First-principles data

With r²SCAN shifted to the HSE06 gap, we obtain for triclinic Ga2 S3 Se1 Zn1 [P1, #1] a refractive index at 589 nm (at 30° from b) of 2.51, a refractive index at 589 nm (at 34° from a) of 2.51 and a refractive index at 589 nm (at 42° from c) of 2.53.

Calculations on tetragonal Ag4 Cu1 F6 [P4/mnc, #128] with r²SCAN shifted to the HSE06 gap yield a refractive index at 589 nm (across c) of 1.84 and a refractive index at 589 nm (along c) of 1.82.